First-principles data

crystal & space group & case & functional & remark & formation energy [eV per atom] & expt. \\
\hline
InKCl$_2$ & R$\bar{3}$m, no. 166 & - & DFT (r2SCAN) & - & -1.4 & - \\
LaAg3Al2 & Cmcm & - & DFT (r2SCAN) & - & -0.3 & - \\
ScLi$_2$AsSe$_4$ & P2/m, no. 10 & - & DFT (r2SCAN) & - & -1.2 & - \\
ErFe₂Ge₂ & I4/mmm, tetragonal & - & DFT (r2SCAN) & - & -0.5 & - \\
Cd2PtAg & Pmmm & - & MS-PBEl & - & -0.2 & - \\
Al6BAs7 & R3m & - & DFT (r2SCAN) & - & -0.5 & - \\
Bi$_2$Ba$_3$ & P$\bar{3}$m1, no. 164 & - & rev-vdW-DF2 & - & -0.9 & - \\
Cd$_3$SbCl$_3$ & Pm, no. 6 & - & DFT (r2SCAN) & - & -0.9 & - \\
Zn2PN3 & Cmc21 & - & r2SCANh & - & -0.6 & - \\
YSe$_2$S & Cmcm, no. 63 & - & HSE06+D3 & - & -1.5 & - \\
PbInPt$_5$Cu$_5$ & Pmm2, no. 25 & 2/2 SL & DFT-PBEsol & - & -0.1 & - \\
Cd$_3$Au$_4$Zr$_2$ & C2/m, no. 12 & - & DFT (r2SCAN) & - & -0.4 & - \\
Mn3Si & Fm-3m & no spin & DFT (r2SCAN) & - & 0.1 & Mn3Si (Fm-3m): formation enthalpy = -136.8 kJ/mol \\
ZnSr$_2$Ge$_3$ & Cm, no. 8 & - & hybrid DFT (HSE06) & doubtful: it includes the strain energy of another functional's geometry & -0.4 & - \\
IrNb$_3$ & Pm$\bar{3}$n, no. 223 & - & revPBE & - & -0.4 & - \\
Zn$_3$Tl$_2$Te$_4$ & P$\bar{3}$m1, no. 164 & - & DFT (r2SCAN) & - & -0.4 & - \\